First-principles data

r²SCAN run on SnIn4Ag3Sr2 (#115), Mössbauer signal from 119Sn nuclei finished: isomer shift against CaSnO3 or SnO2 (Sn) = 2.07 mm/s, quadrupole splitting (Sn) = 0.56 mm/s, field gradient Vzz (Sn) = -6.75 ×10²¹ V/m², field gradient's asymmetry (Sn) = 0.00
r2SCAN+rVV10 run on P-6m2 WN(10-10) on Fm-3m NdSb(100) finished: work of separation = 1.03 J/m², shortest distance across = 2.63 Å, contact potential = 1.06 eV
r2SCAN with HSE06 band edges run on crystalline Ta3MoC4 on amorphous ZrO2 with 4.5 O/nm² between them (remark: a learned potential made the glass; doubtful) finished: hole barrier = 2.58 eV
r2SCAN+rVV10 run on TiNiBi (Pmma) finished: resistivity times mean free path along worst axis = 102 ×10⁻¹⁶ Ω m²
r²SCAN run on (110)-oriented Zn5Ag3 surface (#65), terminated by a half layer of AgZn over Ag finished: outer atoms move out from slab middle (Ag) = -0.32 Å, outer atoms move out from slab middle (Zn) = -0.38 Å
r2SCAN+U+rVV10 run on Ni2CdCl6 (#162) finished: exfoliation energy = 12.8 meV/Å², exfoliation energy = 48 meV/atom, exfoliation energy from a better stacking = 13.4 meV/Å², layer ionisation energy = 7.92 eV
r2SCAN+rVV10 run on ordered GaSn0.5Ge0.5Se (#160) (remark: without LO-TO splitting) finished: highest zone-center phonon frequency = 288 cm-1
r²SCAN run on (001)-oriented Al4GeO8 surface (#12), terminated by O over Al finished: outer atoms move out from slab middle (O) = -0.10 Å